Calculated properties

Task: estimate the Meep, on r2SCAN with the gap of VASP's r2SCAN result for ZnFeGaO4 in Imma, #74 (gap: own, wavelength: 248, period: 100, width: 30, height: 150).
Answer: polarization extinction ratio (PER) of the wire grid at 248 nm 19.2 dB and wire grid polarizer transmission (248 nm) 52 %

Task: estimate the Meep, on r2SCAN result for Mn3Pd7 in C2/m, #12.
Answer: polarization extinction ratio (PER) of the wire grid at 248 nm 20.0 dB and wire grid polarizer transmission (248 nm) 45 %

Q: What does Meep, on r2SCAN with the gap of VASP's r2SCAN+rVV10 give for Co3S4 in Fd-3m (gap: own, wavelength: 248, period: 100, width: 30, height: 150)?
A: The polarization extinction ratio (PER) of the wire grid at 248 nm is 20.4 dB and the wire grid polarizer transmission (248 nm) is 43 %.

Q: What does Meep, on r2SCAN give for MgNiTe2 in P-3m1, #164 (gap: own, wavelength: 248, period: 100, width: 30, height: 150)?
A: The polarization extinction ratio (PER) of the wire grid at 248 nm is 39.6 dB and the wire grid polarizer transmission (248 nm) is 42 %.